Calculated properties

formula & symmetry & case & theory & result \\
\hline
RbNaTlF3 & P21/m & - & DFT (r2SCAN) & F 2p PDOS per atom integrated over occupied states 5.8; VBM-referenced center of mass of the occupied F 2p partial DOS -1.72 eV \\
GeSi7 & P-43m & - & DFT (r2SCAN) & heat capacity per unit mass at 300 K 0.602 kJ/(kg K) \\
Cs3CdH5 & I4/mcm & holes & r2SCAN + SOC & S (600 K, doping 1e+18 cm⁻³) 571 uV/K; S (600 K, doping 1e+19 cm⁻³) 374 uV/K; S (600 K, doping 1e+20 cm⁻³) 189 uV/K; S (600 K, doping 1e+21 cm⁻³) 60 uV/K \\
MoPt2 & I4/mmm & - & DFT (r2SCAN) & optical dielectric constant (real part, 633 nm) -13; imaginary dielectric function ε2(633 nm) 28 \\
TaSiP & P4/nmm & - & hybrid DFT (HSE06) & lowest optical phonon frequency at Γ (imaginary shown as negative) 102.8 cm⁻¹ \\
Hf3FeB7 & Cmcm & - & DFT (r2SCAN) & closest B–B contact distance 1.74 Å; closest Fe–B contact distance 2.19 Å; closest Hf–B contact distance 2.45 Å \\
RbCa2IO6 & Pnnm & - & DFT (r2SCAN) & average Bader charge of Rb 0.85 e; average Bader charge of Ca 1.63 e; average Bader charge of I 3.64 e; average Bader charge of O -1.29 e \\
MgIn2Bi & P4/mmm & - & r2SCAN+rVV10 & barycentre of the filled part of the Bi 6p band referenced to the Fermi energy -2.80 eV \\
ordered Hf0.5Ti2.5Fe2 & P4/mmm & - & DFT (r2SCAN) & DOS(EF) 0.53 per eV per atom \\
Ni5GeAs2 & Immm & - & DFT (r2SCAN) & As 4s PDOS per atom integrated over occupied states 1.7; barycentre of the filled part of the As 4s band referenced to the Fermi energy -12.21 eV; As 4p PDOS per atom integrated over occupied states 3.7; barycentre of the filled part of the As 4p band referenced to the Fermi energy -4.90 eV \\
MnAlZrO5 & P2_1/c & - & r2SCAN+U & D_calc 5.12 g/cm³; energy relative to competing phases 59 meV per atom \\
Ba2PdH6 & Cmce & - & DFT (r2SCAN) & electric field gradient (EFG) Vzz at barium nuclei 0.82 ×10²¹ V/m²; EFG asymmetry parameter η at the Ba site 0.17; Ba NQCC (absolute value) 4.69 MHz; highest-frequency Ba NQR line 2.35 MHz \\
K2Th2S5 & Cmce & - & hybrid DFT (HSE06) & calculated smallest direct gap 2.00 eV \\
Sc2ZrSnB & P4/mmm & - & DFT (r2SCAN) & Zr NQCC (absolute value) 123 MHz; highest-frequency Zr NQR line 36.8 MHz; electric field gradient (EFG) Vzz at tin nuclei -0.55 ×10²¹ V/m²; EFG asymmetry parameter η at the Sn site 0.00; electric field gradient (EFG) Vzz at boron nuclei -0.25 ×10²¹ V/m²; EFG asymmetry parameter η at the B site 0.00 \\
iridium diselenide & C2/m & - & DFT (r2SCAN) & L* 73; CIELAB a* -2; b* value -3; chroma C* 4 \\
Mg(BF4)2 & C2/m & - & r2SCAN+rVV10 & 46 component of the elastic stiffness tensor in Voigt notation -3.4 GPa \\